When amorphous As29Sb10In9Se52 is calculated with r2SCAN+rVV10 (remark: a learned potential made the glass), the mass density is 4.909 g/cm3, the Young's modulus is 20.485 GPa, the mean coordination is 2.813, the bond length (mean) is 2.570 angstrom and the energy of formation ΔEf is -0.163 eV atom⁻¹.